{"compound": "Tl2CeAg2S4", "space_group": "C2/m, no. 12", "method": "r2SCAN+rVV10 shifted to the HSE06 gap", "calculated absorption threshold measured from the band-gap energy [eV]": 0.36, "photon energy at which the direct absorption coefficient reaches 10 μm⁻¹ [eV]": 2.33, "direct contribution to the absorption coefficient at 589 nm [per μm]": 1.7, "limiting efficiency of a 0.5-micrometre-thick solar cell based on the direct absorption spectrum [%]": 17.7}
{"compound": "CaPdGeO5", "space_group": "C2/c, no. 15", "method": "r2SCAN meta-GGA", "conduction-band effective mass 12° off the bc-plane normal [mₑ]": 0.61, "conduction-band effective mass along b [mₑ]": 0.90, "electron effective mass in a direction tilted 12 degrees from the c axis [mₑ]": 3.7}
{"compound": "monoclinic ZrO2", "space_group": "P2_1/c, no. 14", "system": "N-on-O substitution paired with a Si-on-Zr substitution", "method": "HSE06 hybrid DFT", "remark": "N_O–Si_Zr(+4) has rearranged away from the named sites", "complex binding energy ((N_O–Si_Zr)•••• formed from N_O•••• + Si_Zr×, isolated defects minus complex) [eV]": 2.22}
{"compound": "HfTi2N3", "space_group": "C2/m, no. 12", "system": "-1% equibiaxial strain in (010)", "method": "r2SCAN meta-GGA", "unit-cell parameter a [Å]": 9.617, "b lattice parameter [Å]": 4.366, "unit-cell parameter c [Å]": 6.098, "volumetric mass density [g/cm³]": 8.634, "average nearest-neighbor distance [Å]": 2.101, "distance from titanium to the closest atom in its first coordination shell [Å]": 2.056}
{"compound": "Ca4Ni", "space_group": "Pm-3m, no. 221", "method": "r2SCAN meta-GGA", "nickel electric field gradient (V_zz) [×10²¹ V/m²]": 0.00}
{"compound": "VFeO3", "space_group": "R3", "method": "MS1", "calculated bandgap energy [eV]": 0.00}
{"compound": "UNiGa", "space_group": "P-62m, no. 189", "observed": "Debye temperature 290 K (single crystal, calorimetric, specific heat)", "method": "r2SCAN meta-GGA", "remark": "doubtful", "C44 [GPa]": 60.76, "ν_H": 0.342, "longitudinal acoustic velocity (polycrystalline average) [km s⁻¹]": 3.732, "aggregate shear-wave velocity V_S [km s⁻¹]": 1.827, "Θ_D (elastic) [K]": 236.3}
{"compound": "Y4BiPTe2", "space_group": "P2/m, no. 10", "method": "r2SCAN+rVV10", "⟨V_Bader⟩(Y) [Å^3]": 16.7, "⟨V_Bader⟩(Bi) [Å^3]": 41.3, "⟨V_Bader⟩(P) [Å^3]": 33.3, "⟨V_Bader⟩(Te) [Å^3]": 41.2}
{"compound": "Lu2Mo4O15", "space_group": "P21/c", "method": "r2SCAN meta-GGA", "hull distance [meV atom⁻¹]": 0.0, "cohesive energy E_c [eV per atom]": 6.10, "volumetric mass density [g/cm³]": 5.00}
{"compound": "Sc3Au2Sn", "space_group": "Cmmm, no. 65", "method": "r2SCAN meta-GGA", "real part ε_1 of the complex permittivity for 633 nm light": 1.2, "Im(ε) at 633 nm": 13}
{"compound": "Ti(SeO3)2", "space_group": "P2_1/c, no. 14", "system": "Nb-on-Ti substitution", "method": "r2SCAN with HSE06 band edges", "remark": "further charges may be stable", "FWHM at 300 K of the luminescence from hole capture by a centre of charge 0 [eV]": 0.64}
{"compound": "amorphous Ta88Zr12 oxide", "method": "r2SCAN with HSE06's shift", "remark": "a learned potential made the glass", "calculated optical band gap E_g from the Tauc plot [eV]": 4.663, "optical constant n at 633 nm": 2.121}
{"compound": "TaMo8", "space_group": "I4/mmm, no. 139", "method": "r2SCAN meta-GGA", "elastic shear modulus [GPa]": 124, "E-modulus [GPa]": 322, "Poisson ratio": 0.30, "volumetric mass density [g/cm³]": 11, "inverse volume compressibility [GPa]": 266, "elastic anisotropy (universal index)": 0.23}
{"compound": "CaMn4O8", "space_group": "R-3m, no. 166", "method": "r2SCAN+U", "d ln M/d ln V": 0.37, "inverse volume compressibility [GPa]": 87.5}
{"compound": "CrNi15Ge4", "space_group": "P4/mmm, no. 123", "method": "r2SCAN meta-GGA", "net magnetization [μB/atom]": 0.08}
{"compound": "ordered AlAs0.2Sb0.8", "space_group": "R3m, no. 160", "method": "SG4", "cell volume per atom [Å³ per atom]": 27.8}